Simulation summary

| Compound | Symmetry | Functional | Remark | Result |
|---|---|---|---|---|
| WMoSSe3 | Cm, #8 | PET-OMat-S+D3(BJ) (machine-learned potential) | - | unit-cell volume 463.4 Å³; number of atoms in the cell 24 |
| In3Ga2AlSb6 | Cm, #8 | DFT-r2SCAN | - | unit-cell volume 768.6 Å³; number of formula units Z 2 |
| TeCrO6 | Amm2, #38 | rev-vdW-DF2 | - | unit-cell volume (16 atoms) 214.5 Å³; volume per atom 13.40 Å³ |
| Si3As4 | Fd-3m | PBEsol+D3(BJ) | - | unit-cell volume 1069 Å³; number of formula units Z 8 |
| HfZr4WN6 | Pm, #6 | MACE-MPA-0 (machine-learned potential) | - | unit-cell volume 142.2 Å³; number of atoms in the cell 12 |
| MnCoPd | P3m1, #156 | MACE-MPA-0 (machine-learned potential) | - | unit-cell volume (Z = 1) 40.61 Å³ |
| Ba2Sr2P2O | I4/mmm, #139 | r2SCAN+rVV10 | - | unit-cell volume (14 atoms) 393.8 Å³; volume per atom 28.13 Å³ |
| K4Mo2O7(O2) | Cm, #8 | r2SCAN+rVV10 | - | unit-cell volume (30 atoms) 499.5 Å³ |
| H4MnO2Cl2 | C2/m | DFT-PBE | - | unit-cell volume 251.6 Å³; number of formula units Z 2; volume per atom 13.98 Å³ |
| Ta2W5 | R-3m, #166 | DFT-HSE06 | - | unit-cell volume (hexagonal axes) 343.2 Å³; number of atoms in the cell 21; volume per atom 16.34 Å³ |
| Cr5Al6 | Immm, #71 | DFT-PBEsol | not the ground state | unit-cell volume (22 atoms) 316.5 Å³ |
| TiV2CrN4 | Cmmm | DFT-r2SCAN | doubtful | unit-cell volume (Z = 2) 146.9 Å³ |
| Sr2Sn4Sb3As | Cm | DFT-PBEsol | - | unit-cell volume 608.1 Å³; number of formula units Z 2; volume per atom 30.40 Å³ |
| Mo4ZnC2P | P-6m2, #187 | r2SCAN+SOC | - | unit-cell volume (Z = 1) 103.7 Å³ |
| Ti3Ir2Ga3 | P-62m | PET-OMAD-S (machine-learned potential) | - | unit-cell volume (8 atoms) 123.3 Å³ |
| Cd3SeTe2 | Cm, #8 | DFT-r2SCAN | - | unit-cell volume (Z = 4) 793.3 Å³ |
| body-centered cubic molybdenum | - | DFT-r2SCAN | - | unit-cell volume 31.30 Å³; number of atoms in the cell 2 |
| Cu2MgO4 | I41/a, #88 | r2SCAN+U | - | unit-cell volume (28 atoms) 268.2 Å³ |
| Pb3Hg2Te5 | C2/m, #12 | DFT-r2SCAN | - | unit-cell volume 644.5 Å³; number of atoms in the cell 20; volume per atom 32.23 Å³ |
| SrLaCuO4 | Cmmm, #65 | MACE-MPA-0 (machine-learned potential) | - | unit-cell volume (Z = 4) 378.0 Å³ |
| NbMoRuPt | Ama2 | DFT-r2SCAN | - | unit-cell volume 249.0 Å³; number of atoms in the cell 16 |
| Sn3Mo3C4Ge2 | P3m1 | rev-vdW-DF2 | - | unit-cell volume 200.1 Å³; number of formula units Z 1; volume per atom 16.68 Å³ |
| Sc4SnN2Se | P-6m2, #187 | DFT-PBEsol | - | unit-cell volume (8 atoms) 126.0 Å³; volume per atom 15.76 Å³ |
| VPd5Au2 | I4/mmm, #139 | DFT-PBEsol | - | unit-cell volume 238.3 Å³; number of atoms in the cell 16 |